Computed values

CsTa3O6(SeO3)2 (P-3m1, #164); revTPSS; volume of the unit cell (18 atoms): 292.7 Å³
alpha-cristobalite gallium orthophosphate; MACE-MPA-0 (machine-learned potential); cell volume: 373.2 Å³; number of atoms in the cell: 24
HfSO5 (Pnma); DFT (PBE); cell volume V (28 atoms): 455.3 Å³
Ta6NbRh (Amm2); r2SCAN meta-GGA; unit cell volume (Z = 2): 278.1 Å³
antiperovskite InLu$_{3}$N; r2SCAN meta-GGA; unit cell volume (Z = 1): 101.0 Å³
CuHSe (P-1); r2SCAN+D3(BJ); volume of the unit cell: 103.6 Å³; number of formula units Z: 2
tetragonal Cu$_{3}$Cr (I4/mmm); DFT (PBEsol) (remark: not the ground state); unit-cell volume (16 atoms): 194.2 Å³; volume per atom: 12.14 Å³
orthorhombic Zn$_{4}$Nd (Cmcm); r2SCAN meta-GGA; volume of the conventional unit cell (20 atoms): 370.8 Å³
cubic VGe (P2$_{1}$3); TM; volume of the unit cell: 112.3 Å³; number of atoms in the cell: 8
tetragonal CuFe$_{4}$Sc$_{5}$ (P4/mmm); DFT (PBEsol); cell volume (Z = 1): 150.0 Å³
trigonal In$_{4}$Li$_{5}$ (P-3m1); DFT (PBEsol); unit-cell volume (9 atoms): 168.7 Å³; volume per atom: 18.74 Å³
stannite-type ZnCu$_{2}$SiTe$_{4}$; B3LYP; cell volume (Z = 2): 454.5 Å³; volume per atom: 28.41 Å³
tetragonal Mo$_{7}$TaGe$_{4}$Si$_{12}$ (I4/mmm); r2SCAN meta-GGA; unit cell volume (48 atoms): 667.7 Å³
cubic cobalt metal (Im-3m); AM05; cell volume V: 20.95 Å³; number of atoms in the cell: 2
rhombohedral Ta$_{4}$Rb$_{3}$CsO$_{12}$ (R3m); r2SCAN meta-GGA; unit cell volume (hexagonal axes): 815.4 Å³; number of atoms in the cell: 60; volume per atom: 13.59 Å³
triclinic C$_{4}$H$_{10}$N$_{4}$O$_{2}$ (P-1); rVV10 (remark: doubtful: the cell isn't fully relaxed); conventional cell volume: 330.7 Å³; number of atoms in the cell: 40